Simulation summary

- hexagonal Ga2 Mg6 Ru1 (P-62m): DFT (r2SCAN) shear modulus 38.0 GPa, Young's modulus 94.3 GPa, Poisson ratio 0.24, density 3.83 g/cm³, hydrostatic bulk modulus 60.6 GPa, universal anisotropy index 0.20
- tetragonal Cu1 In2 Mn1 Rh4 (P4/mmm): DFT (r2SCAN) field gradient Vzz (Mn) 0.10 ×10²¹ V/m², field gradient's asymmetry (Mn) 0.47, quadrupole coupling size (Mn) 0.794 MHz, highest NQR line (Mn) 0.229 MHz, field gradient Vzz (Rh) -1.32 ×10²¹ V/m², field gradient's asymmetry (Rh) 0.75
- monoclinic Na2 Ni2 Np1 S4 (C2/m): DFT (r2SCAN) energy above hull 69 meV/atom, cohesive energy 4.29 eV/atom, density 5.00 g/cm³, formation energy with spin-orbit coupling -1.208 eV/atom
- monoclinic Ba1 Ca2 S8 Sr1 (P2): r²SCAN+rVV10 electron effective mass 0.69 electron masses
- tetragonal Pd7 Ti1 (I4/mmm), (100)-plane biaxial strain: -1.2%: GFN1-xTB (tight binding) volume 15 Å³ per atom
- orthorhombic Ba1 N4 Ni1 Pu2 (Cmcm): DFT (r2SCAN) states at Fermi level with spin-orbit coupling 0.28 per eV per atom
- tetragonal Al1 Ga1 Zn1 (I4mm): DFT (r2SCAN) electrons per atom (filled shells, Al 3p) 2.3, band centre from the Fermi level (filled shells, Al 3p) -4.68 eV
- tetragonal As1 In2 P1 (I-42d), indium-site tin, at the allowed chemical potentials that minimize its formation energy: r²SCAN+rVV10 with HSE06 band edges formation energy with Fermi level in mid gap -0.14 eV
- junction between BiAl0.25Sc0.75O3 and CaSnO3 on a (001) BiAl0.25Sc0.75O3 substrate: a dielectric-dependent hybrid + spin-orbit coupling (remark: this method failed a lab check: barrier for electrons) electron barrier from the first layer into the second -0.0779 eV
- cubic Mn4 Nb1 Rh1 (F-43m): DFT (r2SCAN) electrons per atom (filled shells, Nb 4d) 4.4, band centre from the Fermi level (filled shells, Nb 4d) -2.29 eV, electrons per atom (filled shells, Mn 3d) 5.7, band centre from the Fermi level (filled shells, Mn 3d) -2.71 eV, electrons per atom (filled shells, Rh 4d) 8.3, band centre from the Fermi level (filled shells, Rh 4d) -2.64 eV
- tetragonal Ba1 Mg2 Zn2 (I4/mmm): DFT (r2SCAN) resistivity times mean free path, ρλ (along c) 15.51 10⁻¹⁶ Ω m²
- monoclinic Cu1 O6 Se2 Sr1 (C2/c): DFT (r2SCAN) magnetic moment 0.0 μB per atom
- trigonal Sb1 Te1 (P-3m1): r²SCAN+rVV10 calculated band gap 0.0 eV
- spinel manganese thiochromite, at a temperature of 600 K: DFT (r2SCAN) cubic forces at classical thermal displacements percent of harmonic 23, four phonon percent of heat carrying phonons scattering 9, tunnelling percent of conductivity 4
- hexagonal Ag3 Cd1 K2 (P63/mmc): r²SCAN+rVV10 formation energy 0.0 eV per atom
- tetragonal Fe3 Ir1 Si4 Y4 (P-4m2): DFT (r2SCAN) plasma frequency 1.68 eV, rms Fermi velocity 1.82 ×10⁵ m/s, resistivity times mean free path 35.0 ×10⁻¹⁶ Ω m², lowest plasma frequency 1.37 eV, highest plasma frequency 1.81 eV, resistivity times mean free path along best axis 30.9 ×10⁻¹⁶ Ω m²
- Ti2PdN (R3m): DFT (r2SCAN) states at the Fermi level 0.75 per eV per atom
- triclinic C16H16N2S2 (P-1): hybrid DFT (HSE06) calculated least direct gap 3.69 eV, calculated band gap with spin-orbit coupling 3.68 eV
- monoclinic Al1 Bi2 Ga4 P2 Sb1 (Cm): hybrid DFT (HSE06) calculated band gap 0.3 eV
- hexagonal Ti3Al(0001) on top of cubic AlAs(110): r²SCAN+rVV10 shortest distance across 2.43 Å, interface dipole -0.0626 eV
- BaSrBiSbO6 (R3), holes: r²SCAN + spin-orbit coupling Seebeck coefficient at 600 K (doping 1e+18 per cm³) 723 μV/K, Seebeck coefficient at 600 K (doping 1e+19 per cm³) 525 μV/K, Seebeck coefficient at 600 K (doping 1e+20 per cm³) 327 μV/K, Seebeck coefficient at 600 K (doping 1e+21 per cm³) 132 μV/K
- trigonal Ga3 Ge2 Nb1 O14 Sr3 (P321): DFT (r2SCAN) electron Frohlich coupling 3.48, electron polaron binding 199 meV, electron polaron mass 2.1 m_e, mean longitudinal polar phonon 54 meV
- trigonal Bi2 Hf3 P2 Ti1 (P3m1): DFT (r2SCAN) formation energy -0.9 eV per atom
- trigonal Fr1 I1 O6 Pt1 (P312): DFT (r2SCAN) electron mass (in the ab plane) 1.4 m_e, electron mass (along c) 4.8 m_e
- fergusonite yttrium orthoniobate, yttrium vacancy, at the allowed chemical potentials that minimize its formation energy: r²SCAN with HSE06 band edges (remark: further charges may be stable) formation energy with Fermi level at valence band top (charge +3) 3.50 eV, formation energy with Fermi level at valence band top (charge +2) 4.05 eV, formation energy with Fermi level at valence band top (charge +1) 4.85 eV, formation energy with Fermi level at valence band top (charge 0) 6.16 eV, formation energy with Fermi level at valence band top (charge -1) 7.58 eV, formation energy with Fermi level at valence band top (charge -3) 10.22 eV
- tetragonal Fe5 Sc1 Ti4 (P4/mmm): DFT (r2SCAN) unscreened plasma energy of free electrons 4.04 eV, least unscreened plasma energy over polarisations 3.50 eV, lowest plasmon 10.83 eV, sunlight absorbed by an opaque piece 45 %, daylight through a 10 nm film 12 %, width of hyperbolic range 0.00 eV
- trigonal In1 N3 Sc2 (P-3m1), under uniaxial strain of +1% in the [0001] direction: DFT (r2SCAN) mean transverse strain -0.182 %
- Hf4Sb2AsP, (11-20) film, about 8 Å thick, with B for the outermost P: DFT (r2SCAN) work function 4.1 eV
- monoclinic Al1 Cu1 Ge2 S6 (C2/c): DFT (r2SCAN) electrons per atom (filled shells, S 3p) 4.6, band centre from the valence band top (filled shells, S 3p) -3.12 eV
- tetragonal Cl1 Cs1 K2 O1 (P4/mmm): hybrid DFT (HSE06) calculated band gap 1.7 eV
- NiPdS4 (C2/c), at 600 K: r²SCAN+rVV10 frequency below which heat is carried (50%) 49 cm-1, frequency below which heat is carried (90%) 145 cm-1
- Gd2Re3B6 (C2/c), (001) surface, ending in half a plane of Re over Gd: DFT (r2SCAN) work function 3.3 eV